Simulation summary

## orthorhombic Al5Rh3La2 (Ibam, #72)
DFT-r2SCAN results
spectral width of the hyperbolic regime: 0.00 eV
absorptive part ε_2 of the interband dielectric function averaged from 800 to 2500 nm: 37

## Hf(10-10)/LiTa3O8(010)
r2SCAN+rVV10 results
remark: this method failed a lab check: work of separation
W_sep: 2.90 J m-2

## cubic RuMnTa2 (Fm-3m, #225)
DFT-r2SCAN results
NN Ta–Mn separation: 2.69 angstrom
NN Ta–Ru separation: 2.69 angstrom

## monoclinic Pd3Cu2O8 (C2/m, #12)
DFT-r2SCAN results
electron effective mass m*: 2.80 m_0

## trigonal NbTiC (P3m1, #156)
DFT-r2SCAN results
net magnetization: 0.23 μB/atom

## tetragonal SnGa2AuBa (I4mm, #107)
DFT-r2SCAN results
lightness in the CIE L*a*b* color space: 79
CIE 1976 a* coordinate: 1
CIELAB b*: -1
C*_ab: 1

## tetragonal V2CdCeO8 (I-4m2, #119)
DFT-r2SCAN results
ΔH_f: -2.67 eV per atom

## orthorhombic YbO2H2Cl (Pnma, #62)
r2SCAN+rVV10 results
out-of-plane distance between a layer's outermost nuclei: 5.27 angstrom
bulk layer spacing d: 6.28 angstrom
shortest distance between atoms in adjacent layers: 2.45 angstrom